Calculated properties

We ran DFT (PBE) on Sn4TeSe3 in No. 221 and found that its volume of the unit cell is 232.5 Å³ and its number of formula units Z is 1.
When WC-type tantalum monoarsenide is calculated with r²SCAN+rVV10, the volume of the conventional unit cell (2 atoms) is 34.38 Å³.
When Cu2GeTe3 (copper germanium telluride) in No. 44 is calculated with r2SCAN meta-GGA, the unit cell volume is 321.8 Å³ and the number of formula units Z is 2.
When Ca2KRbAs2 in No. 99 is calculated with r²SCAN+rVV10, the conventional cell volume is 201.7 Å³ and the number of formula units Z is 1.
When AlNi2Ti2Sb in No. 122 is calculated with r2SCAN meta-GGA, the conventional cell volume (Z = 4) is 389.8 Å³.
We ran r2SCAN meta-GGA on CdNaCsS2 in No. 119 and found that its unit cell volume (10 atoms) is 281.4 Å³.
When HgBiO3 in No. 146 is calculated with r2SCAN meta-GGA, the unit cell volume (hexagonal axes, Z = 6) is 448.2 Å³ and the volume per atom is 14.94 Å³.
We ran OFR2 on CuInSiSe4 in I-4 and found that its conventional cell volume (Z = 2) is 343.5 Å³.
We ran r2SCAN meta-GGA on 2H-GaAgO2 in P63/mmc and found that its cell volume is 95.74 Å³ and its number of formula units Z is 2.
We ran DFT (PBEsol) on LaScCu2Ni2 in P-3m1 and found that its unit cell volume is 101.3 Å³, its number of atoms in the cell is 6 and its volume per atom is 16.88 Å³.
When AlRuCo7Ta3 in No. 156 is calculated with r2SCAN meta-GGA, the conventional cell volume (12 atoms) is 156.0 Å³.
When LiIrSi in I4mm is calculated with DFT (PBE), the cell volume is 74.64 Å³ and the number of atoms in the cell is 6.
When rutile-type nickelous fluoride is calculated with AM05, the conventional cell volume (Z = 2) is 65.94 Å³.
When Ca5GeP2 in No. 194 is calculated with r2SCAN meta-GGA, the unit cell volume (16 atoms) is 455.7 Å³ and the volume per atom is 28.48 Å³.
When ThAl2CaO6 in No. 155 is calculated with r2SCAN meta-GGA, the cell volume (hexagonal axes) is 313.2 Å³ and the number of formula units Z is 3.
We ran rev-vdW-DF2 on Ga3B3N4Sb2 in No. 156 and found that its volume of the unit cell is 178.0 Å³, its number of atoms in the cell is 12 and its volume per atom is 14.83 Å³.
We ran r2SCAN meta-GGA on BiRhAs in No. 14 and found that its unit cell volume is 252.0 Å³, its number of formula units Z is 4 and its volume per atom is 21.00 Å³.
We ran SOGGA on Bi2ZnNa4 in No. 166 and found that its unit cell volume (hexagonal axes) is 691.6 Å³ and its number of formula units Z is 3.
We ran r2SCAN meta-GGA on Ga2Pd8B in No. 12 and found that its cell volume V (22 atoms) is 312.2 Å³.
We ran HSE06 hybrid DFT on Bi2TiHf3P2 in No. 156 and found that its unit-cell volume is 163.7 Å³ and its number of formula units Z is 1.
When Al8Co2ZnCa in No. 65 is calculated with DFT (PBE), the unit cell volume (Z = 2) is 413.2 Å³.
When NbVAsP in Imm2 is calculated with DFT (PBE), the cell volume V is 125.3 Å³ and the number of formula units Z is 2.
When Ga3P2N in No. 156 is calculated with PBEsol+D3(BJ), the unit cell volume is 100.0 Å³ and the number of formula units Z is 1.
We ran DFT (PBEsol) on GaIr2Ca2 in No. 71 and found that its unit cell volume (Z = 2) is 199.4 Å³.
When AgCu7 in No. 187 is calculated with DFT (PBEsol), the cell volume (8 atoms) is 96.76 Å³.
When Ni4Al in I4/m is calculated with DFT-LDA, the volume of the unit cell (10 atoms) is 104.9 Å³.
We ran MACE-MPA-0 (machine-learned potential) on MgCo6Ge6 in P6/mmm and found that its cell volume (13 atoms) is 171.5 Å³.
We ran DFT (PBE) on SnNi2Ti2Si in No. 31 and found that its cell volume is 182.1 Å³ and its number of formula units Z is 2.
When PbSe (lead monoselenide) in No. 129 is calculated with r²SCAN+rVV10, the unit cell volume (Z = 2) is 113.3 Å³.
When Al2Ru2Ca2B in No. 12 is calculated with r2SCAN meta-GGA, the cell volume is 270.1 Å³ and the number of atoms in the cell is 14.
We ran r²SCAN+D4 on CdSbBr2 in No. 164 and found that its cell volume V is 251.4 Å³ and its number of formula units Z is 2.
We ran rVV10 on Ru3Ge in No. 221 (remark: doubtful) and found that its unit cell volume is 58.16 Å³ and its number of atoms in the cell is 4.